{"formula": "YbNi2", "sg": "Fd-3m", "xc": "r2SCAN meta-GGA", "K0 [GPa]": 119}
{"formula": "orthorhombic NNiZr₃", "sg": "Cmcm, no. 63", "xc": "r2SCAN meta-GGA", "K0 [GPa]": 164}